Simulation summary

Pb4ZnSSe4 (I4mm, No. 107) by rev-vdW-DF2 => volume of the conventional unit cell 543.5 Å³, number of formula units Z 2, volume per atom 27.17 Å³
Re2SeTe3 (P2_1/m, No. 11) by rev-vdW-DF2 => cell volume V 292.7 Å³, number of formula units Z 2, volume per atom 24.39 Å³
InZnPdTi (F-43m, No. 216) by r²SCAN => conventional cell volume (16 atoms) 261.9 Å³, volume per atom 16.37 Å³
Sn3CaSr2O9 (Pm, No. 6) by rigid-ion Morse (force field) => unit cell volume (Z = 4) 781.6 Å³, volume per atom 13.03 Å³
In2ScYN4 (R3m, No. 160) by vdW-DF-cx => unit-cell volume (hexagonal axes, Z = 3) 309.2 Å³
ordered GaP0.5Sb0.5 (P4/mmm, No. 123) by SevenNet-0 (machine-learned potential) => volume of the unit cell 82.11 Å³, number of atoms in the cell 4, volume per atom 20.53 Å³
AgAlS2 (P-4m2) by DFT-LDA => conventional cell volume 80.58 Å³, number of formula units Z 1, volume per atom 20.15 Å³
Nb3Au (Pm-3n) by revPBE+D3 => unit cell volume (8 atoms) 135.8 Å³, volume per atom 16.97 Å³
CaZr4P6O24 (R-3, No. 148) by r2SCAN+rVV10 => cell volume (hexagonal axes, 105 atoms) 1520 Å³, volume per atom 14.48 Å³
Al4InP2As3 (Imm2, No. 44) by GFN1-xTB (tight binding) => cell volume V 446.7 Å³, number of atoms in the cell 20, volume per atom 22.33 Å³
PdNiSi2 (P2_1/m, No. 11) by r²SCAN => unit-cell volume (Z = 2) 107.4 Å³
TcNa3O5 (P4/nmm, No. 129) by r2SCAN+rVV10 => unit-cell volume (Z = 2) 263.3 Å³, volume per atom 14.63 Å³